Simulation summary

WTeSe [C2/m, #12], absolute temperature 600 K
functional: r2SCAN+rVV10
remark: metallic, and in good metals electrons carry most of the heat; the lattice part leaves out scattering by electrons, so may be too high
lattice thermal conductivity (κ_l) along [100]: 1.9 W/m·K
κ_lat (b axis): 4.9 W/m·K
κ_L along c: 8.3 W/m·K